Within r2SCAN, NaAsSe₂ (space group C2/c, no. 15) is found to have a unit cell volume of 411.0 Å³ and a number of formula units Z of 4.
Within r2SCAN, ZnMn₇N₂ (space group P4/mmm, no. 123) is found to have a unit cell volume of 121.4 Å³ and a number of formula units Z of 1.
Within PBEsol, AlBP2 (space group R3m) is found to have a unit cell volume (hexagonal axes) of 189.7 Å³ and a number of atoms in the cell of 12.
MgGeO₃ (space group C2/m, no. 12) was studied in rigid-ion Morse (force field), where its unit cell volume (Z = 4) equals 221.6 Å³.